- rhombohedral AlCu3Ti (R3m, No. 160): MACE-MPA-0 (machine-learned potential) modulus of rigidity (Hill average) 28.13 GPa, aggregate Young's modulus Y (VRH) 78.37 GPa, highest Γ-point phonon frequency of the simulation cell 282.2 cm^-1, VRH Poisson's ratio 0.393, polycrystalline P-wave velocity 4.959 km s⁻¹, aggregate shear-wave velocity VS 2.084 km s⁻¹
- orthorhombic AgAuBr6Rb8 (Immm, No. 71): PET-OMAD-S (machine-learned potential) modulus of rigidity (Hill average) 6.78 GPa, aggregate Young's modulus Y (VRH) 17.23 GPa, VRH Poisson's ratio 0.270, polycrystalline P-wave velocity 2.401 km s⁻¹, aggregate shear-wave velocity VS 1.348 km s⁻¹, Debye temperature from elastic constants 129.7 K
- orthorhombic B4CoNi5Sc2 (Cmmm, No. 65): MACE-MPA-0 (machine-learned potential) modulus of rigidity (Hill average) 120.3 GPa, aggregate Young's modulus Y (VRH) 300.7 GPa, highest Γ-point phonon frequency of the simulation cell 686.9 cm^-1, VRH Poisson's ratio 0.250, polycrystalline P-wave velocity 7.481 km s⁻¹, aggregate shear-wave velocity VS 4.319 km s⁻¹
- tetragonal IrRh2Zn (I4/mmm, No. 139): SevenNet-0 (machine-learned potential) (remark: doubtful: it relaxed to a cell whose proportions differ from the given one's by over 8%) modulus of rigidity (Hill average) 34.76 GPa, aggregate Young's modulus Y (VRH) 99.33 GPa, c11 290.3 GPa, c12 177.5 GPa, c13 240.4 GPa, c33 253.5 GPa